DFT results

MgBeSi2As4 [I-42m], temperature: 300, mass of: Be, mass: 28.0 by Boltzmann equation in PET-MAD, on a structure that the potential relaxed and DFT didn't, with Be's mass set to 28 → share of the lattice thermal conductivity that is tunnelling between modes at 300 K by the Boltzmann equation in a learned potential, with one element's mass changed 0.31 %, share of the heat-carrying phonons' scattering that is by four-phonon collisions at 300 K by the Boltzmann equation in a learned potential, with one element's mass changed 11.0 %, free path beyond which half of the heat is carried at 300 K by the Boltzmann equation in a learned potential, with one element's mass changed 269.5 nm, lattice thermal conductivity along a at 300 K by the Boltzmann equation in a learned potential, with one element's mass changed 41.06 W/(m K), lattice thermal conductivity along b at 300 K by the Boltzmann equation in a learned potential, with one element's mass changed 41.06 W/(m K), lattice thermal conductivity along c at 300 K by the Boltzmann equation in a learned potential, with one element's mass changed 34.26 W/(m K)